Calculated properties

## a-Ge–Te–Se (45 at.% Ge, 50 at.% Te and 5 at.% Se)
r2SCAN+rVV10 results
remark: a learned potential made the glass
mass density ρm: 5.50 g/cc

## thallium(I) metavanadate (space group Pbcm, no. 57)
r2SCAN+rVV10 results
crystallographic density Dx: 6.24 g/cc
decomposition energy (negative if stable): 4 meV atom⁻¹
cohesive energy Ec: 5.27 eV per atom
expt.: density = 6.09 g/cm³ (290 K)

## La2SnS5 (space group Pbam, no. 55)
DFT-r2SCAN results
crystallographic density Dx: 5.07 g/cc
decomposition energy (negative if stable): -12 meV atom⁻¹
cohesive energy Ec: 5.02 eV per atom

## lutetium oxide hydroxide (space group Amm2, no. 38)
DFT-r2SCAN results
crystallographic density Dx: 7.78 g/cc
decomposition energy (negative if stable): 171 meV atom⁻¹
cohesive energy Ec: 5.75 eV per atom

## beryllium selenide (space group P6_3/mmc, no. 194)
DFT-r2SCAN results
crystallographic density Dx: 4.92 g/cc
decomposition energy (negative if stable): 565 meV atom⁻¹
cohesive energy Ec: 3.54 eV per atom
expt.: BeSe (F-43m): cohesive energy = 725 kJ/mol (heats of formation); BeSe (sphalerite, F-43m): density = 4.315 g/cm³

## K2AuBr3Cl (space group Amm2, no. 38)
DFT-r2SCAN results
crystallographic density Dx: 3.958 g/cc
mean nearest-neighbor separation: 2.730 Å
cell length a: 4.215 Å
lattice parameter b: 10.24 Å
unit-cell edge length c: 10.70 Å
⟨dNN⟩ for Br: 2.569 Å

## Sr3Cu2Sc2O5S2 (space group I4/mmm, no. 139)
DFT-r2SCAN results
crystallographic density Dx: 4.83 g/cc
decomposition energy (negative if stable): 46 meV atom⁻¹
cohesive energy Ec: 5.61 eV per atom

## Mg2GaSbN4 (space group I-4, no. 82)
DFT-r2SCAN results
crystallographic density Dx: 4.77 g/cc
decomposition energy (negative if stable): 11 meV atom⁻¹
cohesive energy Ec: 4.05 eV per atom

## a-Ge–As–Se–S (30 at.% Ge, 13 at.% As, 26 at.% Se and 31 at.% S)
r2SCAN+rVV10 results
remark: a learned potential made the glass
dens.: 3.747 g/cc
Young's modulus E: 21.799 GPa
average atomic coordination: 2.707
mean nearest-neighbour bond distance: 2.338 Å
ΔE_form: -0.178 eV per atom

## Zn2Al2O5 (space group I2_12_12_1, no. 24)
DFT-r2SCAN results
crystallographic density Dx: 5.14 g/cc
decomposition energy (negative if stable): 81 meV atom⁻¹
cohesive energy Ec: 5.24 eV per atom

## zirconium(IV) oxide (space group Pa-3, no. 205)
DFT-r2SCAN results
crystallographic density Dx: 5.83 g/cc
decomposition energy (negative if stable): 156 meV atom⁻¹
cohesive energy Ec: 7.38 eV per atom
expt.: ZrO2 (monoclinic, P21/c): cohesive energy = 7.562 eV per atom (0 K); ZrO2 (phase not stated): density = 5.76 g/cm³

## TaBe2C2 (space group P-3m1)
DFT-r2SCAN results
crystallographic density Dx: 8.66 g/cc
decomposition energy (negative if stable): 62 meV atom⁻¹
cohesive energy Ec: 6.54 eV per atom
DOS at the Fermi level: 0.19 per eV per atom

## Gd4PbSb2 (space group I-42d, no. 122)
r2SCAN+rVV10 results
crystallographic density Dx: 8.89 g/cc
decomposition energy (negative if stable): 5 meV atom⁻¹
cohesive energy Ec: 4.76 eV per atom
DOS at the Fermi level: 0.43 per eV per atom

## MgCo5Al4 (space group P4/mmm)
DFT-r2SCAN results
crystallographic density Dx: 6.05 g/cc

## amorphous Bi56Si39Zr5 oxide
r2SCAN+rVV10 results
remark: a learned potential made the glass
dens.: 6.270 g/cc
Young's modulus E: 54.441 GPa
mean cationic coordination number ⟨CN⟩: 4.794
mean nearest-neighbour bond distance: 2.066 Å
ΔE_form: -2.169 eV per atom

## CoZnB (space group P2_1/m, no. 11)
DFT-r2SCAN results
crystallographic density Dx: 7.49 g/cc
decomposition energy (negative if stable): 28 meV atom⁻¹
cohesive energy Ec: 4.29 eV per atom
DOS at the Fermi level: 0.21 per eV per atom